Calculated properties

r²SCAN run on Ti5B2Sb (No. 140), Sb-121 Mossbauer data finished: antimony isomer shift referenced to InSb = 2.45 mm/s, e²qQ for Sb = -3.96 mm/s, V_zz at the Sb nucleus = 9.04 ×10²¹ V/m², Sb quadrupolar asymmetry parameter η_Q = 0.00
r2SCAN+rVV10 run on NaCdSbTe3 (No. 11), Sb-121 Mossbauer data finished: antimony isomer shift referenced to InSb = -6.58 mm/s, e²qQ for Sb = 3.41 mm/s, V_zz at the Sb nucleus = -7.78 ×10²¹ V/m², Sb quadrupolar asymmetry parameter η_Q = 0.05
r2SCAN+rVV10 run on Sr2PdSb (No. 11), Sb-121 Mossbauer data finished: antimony isomer shift referenced to InSb = 1.43 mm/s, e²qQ for Sb = 3.25 mm/s, V_zz at the Sb nucleus = -7.40 ×10²¹ V/m², Sb quadrupolar asymmetry parameter η_Q = 0.12
r2SCAN+rVV10 run on caesium antimonide (Cs3Sb) (No. 194), Sb-121 Mossbauer data finished: antimony isomer shift referenced to InSb = 0.66 mm/s, e²qQ for Sb = -1.29 mm/s, V_zz at the Sb nucleus = 2.94 ×10²¹ V/m², Sb quadrupolar asymmetry parameter η_Q = 0.00